DFT results

Task: estimate the r²SCAN result for Ca3MnNi8 (space group R3m).
Answer: magnetic moment 0.55 μ_B/atom

Task: estimate the r²SCAN result for LiMn2TaO6 (space group P312).
Answer: magnetic moment 0.20 μ_B/atom

Task: estimate the HSE result for CdIn2Se4 (space group I-42m).
Answer: magnetic moment 0.00 μ_B/atom

Task: estimate the r²SCAN result for Na2SrP4O12 (space group P4/nbm).
Answer: magnetic moment 0.00 μ_B/atom

Task: estimate the r²SCAN result for Sr3PO4N (space group C2/m).
Answer: magnetic moment 0.00 μ_B/atom

Task: estimate the r2SCAN+U result for layered Li2MnO3 (space group C2/m) (remark: the magnetic order is undecided).
Answer: magnetic moment 0.00 μ_B/atom

Q: What does r2SCAN+rVV10 give for Hg2Cd (space group I4/mmm)?
A: The magnetic moment is 0.00 μ_B/atom.

Task: estimate the r²SCAN result for Zr2TiB6 (space group P6/mmm).
Answer: magnetic moment 0.00 μ_B/atom

Q: What does GGA-PBEsol give for OsO2 (space group P21/c)?
A: The magnetic moment is 0.00 μ_B/atom.

Task: estimate the r2SCAN+rVV10 result for Ba3Al2Ge2 (space group Immm).
Answer: magnetic moment 0.00 μ_B/atom

Task: estimate the GGA-PBEsol result for Li2RhBi (space group F-43m).
Answer: magnetic moment 0.00 μ_B/atom

Task: estimate the r²SCAN result for Te2SO7 (space group Pmn2_1).
Answer: magnetic moment 0.00 μ_B/atom

Q: What does r²SCAN give for RbSc2NTe2 (space group P4/mmm)?
A: The magnetic moment is 0.00 μ_B/atom.

Q: What does r2SCAN+U give for CrF2 (space group P2_1/c)?
A: The magnetic moment is 1.33 μ_B/atom.

Task: estimate the r2SCAN+rVV10 result for PtBi2 (space group C2/m).
Answer: magnetic moment 0.00 μ_B/atom

Task: estimate the r²SCAN result for Li3Pt3H4 (space group P-3m1).
Answer: magnetic moment 0.00 μ_B/atom